DFT results

Sc15BiTe4Se4 (space group #1)
functional: DFT-PBEsol
length of lattice vector a: 8.229 Å
lattice parameter b: 8.336 Å
c lattice constant: 8.666 Å

PdTi2S4 (space group #12)
functional: DFT-r2SCAN
electric field gradient V_zz at Ti: -1.05 ×10²¹ V/m²
Ti quadrupolar asymmetry parameter η_Q: 0.27
magnitude of e²qQ/h at the Ti site: 6.25 MHz
highest pure quadrupole resonance frequency of titanium: 1.33 MHz